| Compound | Space group | Functional | Remark | Relative energy E_rel vs. the CsCl-type polymorph [meV atom⁻¹] |
|---|---|---|---|---|
| VNi | Amm2 | hybrid DFT (HSE06) | doubtful: it includes the strain energy of another functional's geometry | 207.6 |